DFT results

Calculations on FeTa4P in P4/mcc with r2SCAN (remark: the magnetic order is undecided) yield a total magnetic moment of 0.00 μB per formula unit.
Calculations on SrFeSe2O8 in P-1 with r²SCAN+U yield a total magnetic moment of 4.00 μB per formula unit.
With r²SCANh, we obtain for Hf2N2Po in P42/nmc a total magnetic moment of 0.00 μB per formula unit.
With r²SCAN+rVV10, we obtain for Fe2SiO4 olivine a total magnetic moment of 0.00 μB per formula unit.
With v2-sregTM, we obtain for Ti2CrFe in Fm-3m a total magnetic moment of 1.64 μB per formula unit.
Calculations on Ga2In2CuO7 in P63/mmc with r2SCAN (remark: the magnetic order is undecided) yield a total magnetic moment of 0.00 μB per formula unit.
With r2SCAN, we obtain for hexagonal MnAs a total magnetic moment of 3.65 μB per formula unit.
With r2SCAN, we obtain for Zn2Ru3NiTa2 in Pn-3m a total magnetic moment of 0.00 μB per formula unit.
With r²SCAN0, we obtain for SnPtSi22O48 in C2/m a total magnetic moment of 0.00 μB per formula unit.
With revPBE, we obtain for δ-TiH2 in Fm-3m a total magnetic moment of 0.1 μB per formula unit.
Calculations on hexagonal In2ZnS4 in P3m1 with r²SCAN+rVV10 yield a total magnetic moment of 0.00 μB per formula unit.
With PBE, we obtain for Zn4Fe4Y3 in I-43m (remark: another spin order may be lower) a total magnetic moment of 6.62 μB per formula unit.
With revPBE, we obtain for T′-CuNd2O4 (remark: 4f moments left out) a total magnetic moment of 0.00 μB per formula unit.
With r2SCAN, we obtain for IrCoFe2 in P4/mmm a total magnetic moment of 9.14 μB per formula unit.
Calculations on MnK2Te2 in Ibam with mBJ (remark: other calculations of this phase find no net moment) yield a total magnetic moment of 5.0 μB per formula unit.
Calculations on TbNi2Sb2 in I4/mmm with r2SCAN (remark: 4f moments left out) yield a total magnetic moment of 0.00 μB per formula unit.
With LDA, we obtain for MnSe in P63/mmc a total magnetic moment of 0.00 μB per formula unit.
Calculations on CsNdS2 in P63/mmc with PBEsol+SOC (remark: other calculations of this phase find no net moment) yield a total magnetic moment of 2.96 μB per formula unit.
With HSE06+D3, we obtain for GaSBr in R3m a total magnetic moment of 0.00 μB per formula unit.
With r2SCAN, we obtain for Fe5Nb2Zr in P63mc a total magnetic moment of 10.01 μB per formula unit.
With r2SCAN, we obtain for Al7CuRu16Cr8 in Fm-3m (remark: the magnetic order is undecided) a total magnetic moment of 0.53 μB per formula unit.
With HSE06+D3, we obtain for TlLaI in P4/nmm a total magnetic moment of 0.00 μB per formula unit.
Calculations on AlGa2Co6 in C2/m with PBEsol (remark: another spin order may be lower) yield a total magnetic moment of 7.44 μB per formula unit.
With r2SCAN, we obtain for Ti8N5 in R-3m a total magnetic moment of 0.00 μB per formula unit.